First-principles data

r2SCAN+rVV10 predicts that InSbSiSe5 (P-1) has a ρ of 4.91 g/cm³, a formation energy with respect to competing phases of 18 meV atom⁻¹ and a cohesive energy of 3.45 eV atom⁻¹. r2SCAN gives amorphous Ni68Si27Ta5 (remark: a learned potential made the glass) a mass density of 8.37 g/cm³.